Simulation summary

## PbSnTe2 (space group P4/mmm, No. 123)
HSE06 + spin-orbit coupling results
undoped Seebeck coefficient (a, 300 K): 11 μV/K
undoped Seebeck coefficient (a, 600 K): 4 μV/K
undoped Seebeck coefficient (a, 900 K): 21 μV/K
undoped Seebeck coefficient (c, 300 K): -11 μV/K
undoped Seebeck coefficient (c, 600 K): 7 μV/K
undoped Seebeck coefficient (c, 900 K): 28 μV/K

## ErAgSi (space group P-62m, No. 189)
r2SCAN + spin-orbit coupling results
remark: The undoped crystal's own electrons and holes change the coefficient by 10 μV/K or more up to 10²¹ per cm³ at 300 K, up to 10²¹ at 600 K and up to 10²¹ at 900 K, and the second set's often at heavier doping and lower temperature too. Those values, of which some even have their sign reversed, hang on the overlap, and on giving electrons and holes the same relaxation time. r2SCAN can close a real gap. In the DFT code and without spin-orbit coupling, HSE06 gives these bands no gap
undoped Seebeck coefficient (a, 300 K): -6 μV/K
undoped Seebeck coefficient (a, 600 K): 1 μV/K
undoped Seebeck coefficient (a, 900 K): 13 μV/K
undoped Seebeck coefficient (c, 300 K): -22 μV/K
undoped Seebeck coefficient (c, 600 K): -25 μV/K
undoped Seebeck coefficient (c, 900 K): -20 μV/K

## PbSe (space group Cmcm, No. 63)
HSE06 + spin-orbit coupling results
undoped Seebeck coefficient (600 K): 88 μV/K
undoped Seebeck coefficient (900 K): 27 μV/K

## Na2PtS2 (space group Cmc2_1, No. 36)
r2SCAN + spin-orbit coupling results
remark: The undoped crystal's own electrons and holes change the coefficient by 10 μV/K or more up to 10¹⁸ per cm³ at 900 K, and the second set's often at heavier doping and lower temperature too. Those values hang on the gap, and on giving electrons and holes the same relaxation time. r2SCAN usually makes a gap too narrow. HSE06 gives these bands a gap of 2.26 eV
undoped Seebeck coefficient (900 K): -393 μV/K

## Li3LaBi2 (space group P-3m1, No. 164)
HSE06 + spin-orbit coupling results
undoped Seebeck coefficient (a, 300 K): -33 μV/K
undoped Seebeck coefficient (a, 600 K): -39 μV/K
undoped Seebeck coefficient (a, 900 K): -39 μV/K
undoped Seebeck coefficient (c, 300 K): 5 μV/K
undoped Seebeck coefficient (c, 600 K): 27 μV/K
undoped Seebeck coefficient (c, 900 K): 51 μV/K

## Sn2O(CN2) (space group Pccn, No. 56)
r2SCAN + spin-orbit coupling results
undoped Seebeck coefficient (a, 900 K): -164 μV/K
undoped Seebeck coefficient (b, 900 K): -118 μV/K

## Ag2BeSiTe4 (space group I-4, No. 82)
HSE06 + spin-orbit coupling results
undoped Seebeck coefficient (900 K): 4 μV/K

## MgMoN2 (space group P6_3/mmc, No. 194)
r2SCAN + spin-orbit coupling results
remark: The undoped crystal's own electrons and holes change the coefficient by 10 μV/K or more up to 10¹⁸ per cm³ at 900 K, and the second set's often at heavier doping and lower temperature too. Those values hang on the gap, and on giving electrons and holes the same relaxation time. r2SCAN usually makes a gap too narrow. HSE06 gives these bands a gap of 1.24 eV
undoped Seebeck coefficient (c, 600 K): 803 μV/K
undoped Seebeck coefficient (c, 900 K): 514 μV/K

## tetragonal HfH2
HSE06 + spin-orbit coupling results
undoped Seebeck coefficient (300 K): -5 μV/K
undoped Seebeck coefficient (600 K): -10 μV/K
undoped Seebeck coefficient (900 K): -17 μV/K

## Bi2MgSe4 (space group R-3m, No. 166)
r2SCAN + spin-orbit coupling results
remark: The undoped crystal's own electrons and holes change the coefficient by 10 μV/K or more up to 10¹⁸ per cm³ at 600 K and up to 10¹⁹ at 900 K, and the second set's often at heavier doping and lower temperature too. Those values, of which some even have their sign reversed, hang on the gap, and on giving electrons and holes the same relaxation time. r2SCAN usually makes a gap too narrow. HSE06 gives these bands a gap of 0.51 eV
undoped Seebeck coefficient (a, 300 K): -374 μV/K
undoped Seebeck coefficient (a, 600 K): -217 μV/K
undoped Seebeck coefficient (a, 900 K): -153 μV/K
undoped Seebeck coefficient (c, 300 K): 163 μV/K
undoped Seebeck coefficient (c, 600 K): 138 μV/K
undoped Seebeck coefficient (c, 900 K): 137 μV/K

## NaAuTe (space group P63/mmc)
r2SCAN + spin-orbit coupling results
remark: The undoped crystal's own electrons and holes change the coefficient by 10 μV/K or more up to 10²⁰ per cm³ at 300 K, up to 10²⁰ at 600 K and up to 10²⁰ at 900 K, and the second set's often at heavier doping and lower temperature too. Those values, of which some even have their sign reversed, hang on the overlap, and on giving electrons and holes the same relaxation time. r2SCAN can close a real gap
undoped Seebeck coefficient (a, 300 K): -18 μV/K
undoped Seebeck coefficient (a, 600 K): -43 μV/K
undoped Seebeck coefficient (a, 900 K): -46 μV/K
undoped Seebeck coefficient (c, 300 K): 61 μV/K
undoped Seebeck coefficient (c, 600 K): 66 μV/K
undoped Seebeck coefficient (c, 900 K): 70 μV/K

## SiAsSe3 (space group R-3)
r2SCAN + spin-orbit coupling results
undoped Seebeck coefficient (900 K): 46 μV/K

## Ag2CdSnS4 (space group Pc)
r2SCAN + spin-orbit coupling results
remark: The undoped crystal's own electrons and holes change the coefficient by 10 μV/K or more up to 10¹⁸ per cm³ at 900 K, and the second set's often at heavier doping and lower temperature too. Those values hang on the gap, and on giving electrons and holes the same relaxation time. r2SCAN usually makes a gap too narrow. HSE06 gives these bands a gap of 1.59 eV
undoped Seebeck coefficient (600 K): -627 μV/K
undoped Seebeck coefficient (900 K): -423 μV/K

## CdSnGeAsP (space group P1, No. 1)
HSE06 + spin-orbit coupling results
undoped Seebeck coefficient (best conducting, 300 K): -4 μV/K
undoped Seebeck coefficient (best conducting, 600 K): -5 μV/K
undoped Seebeck coefficient (best conducting, 900 K): 5 μV/K
undoped Seebeck coefficient (second, 300 K): -112 μV/K
undoped Seebeck coefficient (second, 600 K): -118 μV/K
undoped Seebeck coefficient (second, 900 K): -106 μV/K

## tetragonal ZrOS
HSE06 + spin-orbit coupling results
undoped Seebeck coefficient (900 K): -247 μV/K

## MgGeP2 (space group P-4m2)
r2SCAN + spin-orbit coupling results
remark: The undoped crystal's own electrons and holes change the coefficient by 10 μV/K or more up to 10¹⁸ per cm³ at 600 K and up to 10¹⁹ at 900 K, and the second set's often at heavier doping and lower temperature too. Those values, of which some even have their sign reversed, hang on the gap, and on giving electrons and holes the same relaxation time. r2SCAN usually makes a gap too narrow. HSE06 gives these bands a gap of 1.01 eV
undoped Seebeck coefficient (a, 300 K): -380 μV/K
undoped Seebeck coefficient (a, 600 K): -169 μV/K
undoped Seebeck coefficient (a, 900 K): -112 μV/K
undoped Seebeck coefficient (c, 300 K): -712 μV/K
undoped Seebeck coefficient (c, 600 K): -408 μV/K
undoped Seebeck coefficient (c, 900 K): -305 μV/K

## BaAuSeF (space group Cmme, No. 67)
r2SCAN + spin-orbit coupling results
undoped Seebeck coefficient (900 K): 104 μV/K

## δ′-NbN (space group P6_3/mmc, No. 194)
r2SCAN + spin-orbit coupling results
remark: The undoped crystal's own electrons and holes change the coefficient by 10 μV/K or more up to 10²¹ per cm³ at 300 K, up to 10²¹ at 600 K and up to 10²¹ at 900 K, and the second set's often at heavier doping and lower temperature too. Those values hang on the overlap, and on giving electrons and holes the same relaxation time. r2SCAN can close a real gap. HSE06 gives these bands no gap
undoped Seebeck coefficient (a, 300 K): 3 μV/K
undoped Seebeck coefficient (a, 600 K): 5 μV/K
undoped Seebeck coefficient (a, 900 K): 7 μV/K
undoped Seebeck coefficient (c, 300 K): 11 μV/K
undoped Seebeck coefficient (c, 600 K): 22 μV/K
undoped Seebeck coefficient (c, 900 K): 33 μV/K

## Zn2SnTe4 (space group P-42m)
r2SCAN + spin-orbit coupling results
remark: The undoped crystal's own electrons and holes change the coefficient by 10 μV/K or more up to 10¹⁹ per cm³ at 300 K, up to 10²⁰ at 600 K and up to 10²⁰ at 900 K, and the second set's often at heavier doping and lower temperature too. Those values, of which some even have their sign reversed, hang on the gap, and on giving electrons and holes the same relaxation time. r2SCAN usually makes a gap too narrow. HSE06 gives these bands a gap of 0.19 eV
undoped Seebeck coefficient (a, 300 K): -75 μV/K
undoped Seebeck coefficient (a, 600 K): -66 μV/K
undoped Seebeck coefficient (a, 900 K): -59 μV/K
undoped Seebeck coefficient (c, 300 K): -52 μV/K
undoped Seebeck coefficient (c, 600 K): -53 μV/K
undoped Seebeck coefficient (c, 900 K): -45 μV/K

## RbCu2VS4 (space group Ama2, No. 40)
r2SCAN + spin-orbit coupling results
remark: The undoped crystal's own electrons and holes change the coefficient by 10 μV/K or more up to 10¹⁸ per cm³ at 900 K, and the second set's often at heavier doping and lower temperature too. Those values hang on the gap, and on giving electrons and holes the same relaxation time. r2SCAN usually makes a gap too narrow
undoped Seebeck coefficient (600 K): 605 μV/K
undoped Seebeck coefficient (900 K): 467 μV/K

## TlLuS2 (space group R-3m, No. 166)
HSE06 + spin-orbit coupling results
undoped Seebeck coefficient (900 K): 284 μV/K

## LiSrSb (space group Pnma, No. 62)
r2SCAN + spin-orbit coupling results
remark: The undoped crystal's own electrons and holes change the coefficient by 10 μV/K or more up to 10¹⁸ per cm³ at 900 K, and the second set's often at heavier doping and lower temperature too. Those values hang on the gap, and on giving electrons and holes the same relaxation time. r2SCAN usually makes a gap too narrow. HSE06 gives these bands a gap of 1.01 eV
undoped Seebeck coefficient (a, 600 K): 455 μV/K
undoped Seebeck coefficient (a, 900 K): 280 μV/K
undoped Seebeck coefficient (b, 600 K): -389 μV/K
undoped Seebeck coefficient (b, 900 K): -244 μV/K
undoped Seebeck coefficient (c, 600 K): 274 μV/K

## Bi2Se2S (space group R3m)
r2SCAN + spin-orbit coupling results
remark: The undoped crystal's own electrons and holes change the coefficient by 10 μV/K or more up to 10¹⁸ per cm³ at 300 K, up to 10¹⁹ at 600 K and up to 10²⁰ at 900 K, and the second set's often at heavier doping and lower temperature too. Those values, of which some even have their sign reversed, hang on the gap, and on giving electrons and holes the same relaxation time. r2SCAN usually makes a gap too narrow. HSE06 gives these bands a gap of 0.38 eV
undoped Seebeck coefficient (a, 300 K): -201 μV/K
undoped Seebeck coefficient (a, 600 K): -132 μV/K
undoped Seebeck coefficient (a, 900 K): -99 μV/K
undoped Seebeck coefficient (c, 600 K): 144 μV/K
undoped Seebeck coefficient (c, 900 K): 261 μV/K

## triclinic RhBi2
HSE06 + spin-orbit coupling results
undoped Seebeck coefficient (300 K): 6 μV/K
undoped Seebeck coefficient (600 K): 8 μV/K
undoped Seebeck coefficient (900 K): 7 μV/K

## PrPt3B (space group P4mm, No. 99)
r2SCAN + spin-orbit coupling results
remark: The undoped crystal's own electrons and holes change the coefficient by 10 μV/K or more up to 10²¹ per cm³ at 300 K, up to 10²¹ at 600 K and up to 10²¹ at 900 K, and the second set's often at heavier doping and lower temperature too. Those values, of which some even have their sign reversed, hang on the overlap, and on giving electrons and holes the same relaxation time. r2SCAN can close a real gap. In the DFT code and without spin-orbit coupling, HSE06 gives these bands no gap
undoped Seebeck coefficient (a, 300 K): 0 μV/K
undoped Seebeck coefficient (a, 600 K): 0 μV/K
undoped Seebeck coefficient (a, 900 K): 1 μV/K
undoped Seebeck coefficient (c, 300 K): -6 μV/K
undoped Seebeck coefficient (c, 600 K): -10 μV/K
undoped Seebeck coefficient (c, 900 K): -13 μV/K

## Ag3TaTe4 (space group P-43m, No. 215)
HSE06 + spin-orbit coupling results
undoped Seebeck coefficient (900 K): 517 μV/K

## ZnBeTe2 (space group P-4m2, No. 115)
r2SCAN + spin-orbit coupling results
undoped Seebeck coefficient (c, 900 K): -308 μV/K

## Bi2Sn3Te2S4 (space group R-3m)
r2SCAN + spin-orbit coupling results
remark: The undoped crystal's own electrons and holes change the coefficient by 10 μV/K or more up to 10¹⁹ per cm³ at 300 K, up to 10²⁰ at 600 K and up to 10²⁰ at 900 K, and the second set's often at heavier doping and lower temperature too. Those values hang on the gap, and on giving electrons and holes the same relaxation time. r2SCAN usually makes a gap too narrow. HSE06 gives these bands a gap of 0.12 eV
undoped Seebeck coefficient (300 K): 57 μV/K
undoped Seebeck coefficient (600 K): 47 μV/K
undoped Seebeck coefficient (900 K): 31 μV/K

## weberite-type Na2Te2O7
r2SCAN + spin-orbit coupling results
remark: The holes are so heavy that they may hop rather than move in bands, which the calculation assumes
undoped Seebeck coefficient (900 K): -820 μV/K

## SrMgSn (space group Pnma, No. 62)
r2SCAN + spin-orbit coupling results
remark: The undoped crystal's own electrons and holes change the coefficient by 10 μV/K or more up to 10¹⁹ per cm³ at 300 K, up to 10²⁰ at 600 K and up to 10²⁰ at 900 K, and the second set's often at heavier doping and lower temperature too. Those values, of which some even have their sign reversed, hang on the overlap, and on giving electrons and holes the same relaxation time. r2SCAN can close a real gap. HSE06 gives these bands no gap
undoped Seebeck coefficient (300 K): -29 μV/K
undoped Seebeck coefficient (600 K): -45 μV/K
undoped Seebeck coefficient (900 K): -46 μV/K

## Ga2SeS2 (space group Imm2, No. 44)
HSE06 + spin-orbit coupling results
undoped Seebeck coefficient (a, 900 K): -117 μV/K
undoped Seebeck coefficient (b, 900 K): -878 μV/K
undoped Seebeck coefficient (c, 900 K): -903 μV/K

## cubic perovskite RbHgF3
r2SCAN + spin-orbit coupling results
remark: The undoped crystal's own electrons and holes change the coefficient by 10 μV/K or more up to 10¹⁸ per cm³ at 900 K, and the second set's often at heavier doping and lower temperature too. Those values hang on the gap, and on giving electrons and holes the same relaxation time. r2SCAN usually makes a gap too narrow. HSE06 gives these bands a gap of 2.21 eV
undoped Seebeck coefficient (600 K): -287 μV/K
undoped Seebeck coefficient (900 K): -181 μV/K